First-principles data

Compound, Symmetry, Functional, Result
ZrAg5O3, "P31m, trigonal", DFT-PBEsol, DOS within ~0.2 eV of E_F 0.152 states/eV per atom
Mg4Rh2Bi5, P2/m, DFT-r2SCAN, stiffness coefficient c46 3.3 GPa
Cu5NiCo2, "I4/mmm, tetragonal", DFT-r2SCAN, mass per unit volume 9.004 g/cm3; average nearest-neighbor distance ⟨d_NN⟩ 2.524 Å; lattice constant a 5.060 Å; unit-cell edge length c 7.122 Å; average distance between Ni and its 12 nearest neighbours 2.526 Å; average distance between Cu and its 12 nearest neighbours 2.526 Å
Na3Li3CoBr8, "R-3m, rhombohedral", DFT-HSE06, largest absolute integrated magnetization in any Co atomic sphere 2.70 Bohr magnetons